Formula & Space group & System & Functional & Remark & Result \\
\hline
KSm(SO$_{4}$)$_{2}$·H$_{2}$O & P2$_{1}$/c, #14 & - & r²SCAN shifted to the HSE06 gap & 4f levels left out & onset of direct absorption at 1 per μm 7.97 eV; theoretical onset above band gap 0.43 eV; onset of direct absorption at 10 per μm 8.11 eV; direct absorption at 589 nm 0.00 per μm; efficiency of an ideal solar cell 0.5 μm thick by direct absorption 0.0 % \\
indium niobate & P2/c, #13 & substitutional Ti on the Nb site & r²SCAN with HSE06 band edges & further charges may be stable & transition level above valence band (+3/+1) 0.79 eV; transition level below conduction band (+3/+1) 4.02 eV \\
K9O2Br3F & P-3m1 & - & r²SCAN+rVV10 & - & interband ε2 (3 eV) 0.33; interband ε2 (5 eV) 0.48 \\
Al$_{5}$CrZr & P4/mmm, #123 & - & r2SCAN meta-GGA & - & resistivity times mean free path along worst axis 15.5 ×10⁻¹⁶ Ω m²; spin polarisation of current -11 % \\
1T-zirconium ditelluride & P$\bar{3}$m1, #164 & substitutional Ir on the Zr site, substitution level 1/9 & r²SCAN+rVV10 & - & density of states within about 0.4 eV of the Fermi level 0.237 states/eV per atom \\
Cu$_{2}$Ga$_{3}$ & C2/c, #15 & - & r2SCAN meta-GGA & - & permittivity at 633 nm (ε1) -18; permittivity at 633 nm (ε2) 27 \\
rhodium(III) sulfide & R$\bar{3}$c, #167 & - & r2SCAN meta-GGA & - & bulk modulus 154 GPa \\
Se-Ge-As glass (25 at.% Ge and 10 at.% As, balance Se) & - & - & r²SCAN+rVV10 & a learned potential made the glass; this method failed its lab check; its conductivities tend to be low & Allen-Feldman thermal conductivity (600 K) 0.147 W/(m K) \\
Cu$_{3}$RhSc$_{4}$ & Im$\bar{3}$m, #229 & - & r2SCAN meta-GGA & - & shear modulus 44 GPa; Young's modulus 117 GPa \\
InS$_{2}$Y & R3m, #160 & - & r²SCAN+rVV10 & - & energy above hull 84 meV/atom; cohesive energy 4.90 eV/atom; density 4.37 g/cm³ \\
C$_{8}$H$_{6}$Mn$_{2}$O$_{6}$S$_{3}$ & P2$_{1}$/m, #11 & - & r²SCAN+rVV10 & - & mean Bader basin volume (Mn) 9.1 Å³; mean Bader basin volume (H) 6.4 Å³; mean Bader basin volume (C) 10.3 Å³; mean Bader basin volume (O) 19.5 Å³; mean Bader basin volume (S) 23.1 Å³ \\
FrLi$_{2}$P & Pmmn, #59 & - & r²SCAN+rVV10 & - & electron effective mass 0.24 m_e \\
Ga$_{2}$MnV$_{2}$ & C2/m, #12 & - & r2SCAN meta-GGA & - & largest spin moment within a sphere 2.98 μB \\
Au(111) on LiGaO2(010) (β-NaFeO2 structure) & - & - & r²SCAN+rVV10 & this method failed a lab check: a work of adhesion's change between two substrates & work of separation 1.02 J/m²; work of adhesion (at most twice the metal's surface energy) 1.02 J/m²; contact angle 100 degrees \\
Fe$_{4}$Ir$_{6}$Sn$_{8}$Ta$_{7}$Ti & P$\bar{4}$m2, #115 & - & r2SCAN meta-GGA & - & shear modulus 84 GPa; Young's modulus 219 GPa \\
zinc-blende ZnTe & - & $\mathrm{Hf_{i}}$ diffusion, +2 charge state & RPA+ on HSE06's orbitals & this method missed its lab check & migration barrier (in all three dimensions) 0.88 eV \\
Cl$_{6}$HfHg$_{3}$Se$_{2}$ & P2$_{1}$/c, #14 & - & r²SCAN+rVV10 & - & rms displacement at 298 K (Se, a) 0.149 Å; rms displacement at 298 K (Se, b) 0.144 Å; rms displacement at 298 K (Se, c) 0.144 Å; rms displacement at 298 K (Cl, a) 0.163 Å; rms displacement at 298 K (Cl, b) 0.174 Å; rms displacement at 298 K (Cl, c) 0.164 Å \\
ordered Sc$_{3.5}$In$_{1.5}$N & Cmmm, #65 & - & r2SCAN meta-GGA & - & electrons per atom (filled shells, Sc 3d) 1.7; band centre from the Fermi level (filled shells, Sc 3d) -2.12 eV; electrons per atom (filled shells, In 5s) 1.2; band centre from the Fermi level (filled shells, In 5s) -6.11 eV; electrons per atom (filled shells, In 5p) 2.7; band centre from the Fermi level (filled shells, In 5p) -2.13 eV \\
AgMgRbTe$_{2}$ & I$\bar{4}$m2, #119 & - & PET-OMat-S (machine-learned potential) & - & elastic constant C44 5.26 GPa; Poisson's ratio (Hill average) 0.314; longitudinal speed of sound in a polycrystal 2.512 km/s; transverse speed of sound in a polycrystal 1.308 km/s; elastic Debye temperature 135.8 K \\
Ca2ScWO6 & C2/m & - & HSE12+SOC & - & density of states within about 0.4 eV of the Fermi level 0.202 states/eV per atom \\
Ni$_{2}$RhSc$_{3}$Si$_{3}$ & Amm2, #38 & - & DFT (PBEsol) & - & density of states within about 0.4 eV of the Fermi level 0.517 states/eV per atom \\
silicon monotelluride & R3m, #160 & - & r2SCAN meta-GGA & - & shear modulus 36 GPa; Young's modulus 82 GPa \\
V2O5 & Pnma & interstitial O, in equilibrium with the phases into which the crystal would decompose & r²SCAN+rVV10 with HSE06 band edges & - & formation energy with Fermi level at valence band top (charge -2) 8.96 eV \\
Nb/BAs (110) Schottky junction & - & - & r2SCAN meta-GGA & - & interface energy 0.31 J/m² \\